Computed values

Q: What does GGA-PBE give for In3PSb2 (space group I-4m2)?
A: The conventional cell volume is 398.2 Å³, the number of formula units Z is 2 and the volume per atom is 33.19 Å³.

Task: estimate the r2SCAN meta-GGA result for Hg3MgSe2Te2 (space group Cmm2).
Answer: unit cell volume 508.6 Å³ and number of formula units Z 2

Q: What does r2SCAN meta-GGA give for Pd3Se (space group Cmcm)?
A: The unit cell volume is 267.5 Å³ and the number of atoms in the cell is 16.

Q: What does GGA-PBEsol give for Al4ScN5 (space group Imm2) (remark: doubtful: it relaxed to a cell whose proportions differ from the given one's by over 8%)?
A: The unit cell volume is 223.5 Å³ and the number of atoms in the cell is 20.

Q: What does r2SCAN meta-GGA give for Hf3Zr3CoBi2 (space group P-62m)?
A: The unit-cell volume is 194.3 Å³, the number of formula units Z is 1 and the volume per atom is 21.59 Å³.

Task: estimate the PET-MAD-S 1.6 (machine-learned potential) result for NbMoW12Al2 (space group C2/m).
Answer: cell volume V 508.5 Å³, number of atoms in the cell 32 and volume per atom 15.89 Å³

Task: estimate the r2SCAN meta-GGA result for lithium azide (space group R-3m).
Answer: volume of the unit cell (hexagonal axes) 429.8 Å³, number of atoms in the cell 36 and volume per atom 11.94 Å³

Q: What does rev-vdW-DF2 give for PtTe2 (space group P-3m1)?
A: The volume of the unit cell is 75.25 Å³, the number of formula units Z is 1 and the volume per atom is 25.09 Å³.

Task: estimate the HSE06 hybrid DFT result for CuAuLa2 (space group P4/mmm).
Answer: unit cell volume (Z = 1) 104.4 Å³ and volume per atom 26.11 Å³

Task: estimate the r²SCAN+U result for Al3EuCeO7 (space group Cmm2).
Answer: unit cell volume (Z = 4) 643.7 Å³

Q: What does MACE-MPA-0 (machine-learned potential) give for TaAlSr2Te6 (space group C2/m)?
A: The unit cell volume (20 atoms) is 638.7 Å³.

Q: What does r2SCAN meta-GGA give for Pd2Pt5Nb (space group I4/mmm)?
A: The unit cell volume is 247.2 Å³ and the number of atoms in the cell is 16.